With r2SCAN+rVV10, we obtain for C3H9Cl3GaOP (Cc) an elastic constant C44 of 5.9 GPa, an elastic constant C55 of 10.7 GPa, an elastic constant C66 of 2.7 GPa, an elastic constant C15 of -4.0 GPa, an elastic constant C25 of 2.2 GPa and an elastic constant C35 of -4.6 GPa.